DFT results

NdIrIn$_2$ (Cmcm); r2SCAN; volume of the conventional unit cell: 364.5 Å³; number of atoms in the cell: 16; volume per atom: 22.78 Å³
Ta$_3$WS$_8$ (Cmmm); PET-OMAD-S (machine-learned potential); volume of the conventional unit cell (24 atoms): 458.9 Å³